{"formula": "CuFeCr4Se4S4", "sg": "F-43m, #216", "xc": "r2SCAN", "E above hull [meV atom⁻¹]": 22, "cohesive energy [eV/atom]": 3.99, "calculated density [g/cm^3]": 4.83}
{"formula": "Bi2WO4(TeO3)2", "sg": "C2/c, #15", "case": "Te vacancy", "xc": "r2SCAN+rVV10 with HSE06 band edges", "remark": "further charges may be stable", "number of unpaired electrons per defect of charge +2": 0.00, "number of unpaired electrons per defect of charge +1": 1, "number of unpaired electrons per defect of charge 0": 2, "number of unpaired electrons per defect of charge -4": 0.00}
{"formula": "Sc4CdZnO8", "sg": "F-43m", "case": "neutral O vacancy (next to 1 Cd and 3 Sc), 28-atom cell", "xc": "N12-SX", "theoretical largest energy gap near the Fermi level [eV]": 2.869, "theoretical energy of the lowest unoccupied state relative to the highest occupied state [eV]": 2.869}
{"formula": "RaBrCl", "sg": "Pnma, #62", "xc": "r2SCAN+rVV10", "CBM effective mass [m₀]": 0.58}
{"formula": "amorphous N40Si35H25 at 2.062 g/cm³", "xc": "r2SCAN+rVV10", "remark": "a learned potential made the glass", "⟨Z*⟩ of H [e]": -0.27, "⟨Z*⟩ of N [e]": -2.24, "⟨Z*⟩ of Si [e]": 2.75}
{"formula": "Si91C9 glass (ρ = 2.411 g/cm³)", "xc": "r2SCAN+rVV10", "remark": "a learned potential made the glass", "Young's modulus E [GPa]": 128.811, "average bond length d_avg [Å]": 2.282, "per-atom formation energy [eV/atom]": 0.282, "calculated pressure [GPa]": -0.253}
{"formula": "Sc3O2S2", "sg": "C2/m, #12", "xc": "r2SCAN with the coupling to phonons", "Sommerfeld constant from r2SCAN with any spin-orbit coupling correction included [mJ/(mol K²)]": 9.98}
{"formula": "Co3Ni2Ir2", "sg": "C2/m, #12", "xc": "r2SCAN", "PDOS(E_F) of cobalt 3d orbitals per eV per atom of Co": 0.94, "PDOS(E_F) of nickel 3d orbitals per eV per atom of Ni": 0.82, "PDOS(E_F) of iridium 5d orbitals per eV per atom of Ir": 0.73}
{"formula": "MgCu3Zn9", "sg": "C2/m", "xc": "r2SCAN", "minimum Cu–Zn interatomic distance [Å]": 2.46, "minimum Mg–Zn interatomic distance [Å]": 2.97}
{"formula": "YIn", "sg": "P4/mmm, #123", "xc": "r2SCAN", "calculated density [g/cm^3]": 6.42}
{"formula": "Rb4LiNp3O12", "sg": "I4/mmm, #139", "xc": "r2SCAN+U", "largest on-site spin moment (sphere-integrated) [Bohr magnetons]": 0.92, "mean spin splitting ⟨ΔE_s⟩ of the filled bands (topmost 1 eV) [eV]": 0.021, "mean spin-splitting energy over the first 1 eV of the unoccupied bands [eV]": 0.015, "min E(other magnetic orders) − min E(altermagnetic orders) [meV per magnetic atom]": 0.1}
{"formula": "CaPt2Ga4", "sg": "Pnma", "xc": "r2SCAN", "ρλ along the worst axis [×10⁻¹⁶ Ω m²]": 41.4}